Computed values

HgZnSe2 [R3m] / Stillinger-Weber (force field) / conventional cell volume (hexagonal axes) 303.3 Å³ / number of formula units Z 3
K2NpF6 [Immm] / r²SCAN / conventional cell volume (Z = 2) 304.6 Å³